First-principles data

tetragonal KZnSb [P4/nmm] | PET-OMAD-S (machine-learned potential) | softest optical mode frequency at q = 0 (negative if unstable): 40.66 cm^-1 | directionally averaged linear coefficient of thermal expansion (CTE) at 300 K: 30.56 ×10⁻⁶ K⁻¹ | CTE perpendicular to c at 300 K: 13.63 ×10⁻⁶ K⁻¹ | linear thermal expansion coefficient parallel to the c axis at 300 K: 64.42 ×10⁻⁶ K⁻¹ | Grüneisen γ(300 K): 1.503 | isobaric heat capacity at 300 K: 76.11 J/(mol K)